{"formula": "I3Y", "sg": "R-3", "case": "for T = 300 K", "xc": "r²SCAN+rVV10", "frequency below which heat is carried (50%) [cm-1]": 25, "frequency below which heat is carried (90%) [cm-1]": 61}
{"formula": "CoNbPdRh", "sg": "Pmmm", "xc": "r2SCAN", "field gradient Vzz (Nb) [×10²¹ V/m²]": 0.91, "field gradient's asymmetry (Nb)": 0.26, "quadrupole coupling size (Nb) [MHz]": 7.06, "highest NQR line (Nb) [MHz]": 1.17, "field gradient Vzz (Co) [×10²¹ V/m²]": 1.16, "field gradient's asymmetry (Co)": 0.68}
{"formula": "AuBaPd", "sg": "P-6m2", "xc": "r2SCAN", "unscreened plasma energy of free electrons [eV]": 4.03, "least unscreened plasma energy over polarisations [eV]": 2.57, "lowest plasmon [eV]": 20.05, "interband onset [eV]": 0.55, "sunlight absorbed by an opaque piece [%]": 57, "daylight through a 10 nm film [%]": 39}
{"formula": "AlSbTeZn", "sg": "Pmn2_1", "xc": "G0W0@r²SCAN (with r²SCAN's spin-orbit coupling added)", "computed least direct gap by G0W0 with spin-orbit coupling [eV]": 2.15, "computed excess of the least direct gap over the band gap by G0W0 with spin-orbit coupling [eV]": 0.00}